Computed values

* Cs2AuBr [Cmcm]: r²SCAN cell volume V 720.7 Å³, number of formula units Z 4
* BiMnO₄ [I4₁/amd, no. 141]: r²SCAN+U cell volume V (24 atoms) 335.3 Å³, volume per atom 13.97 Å³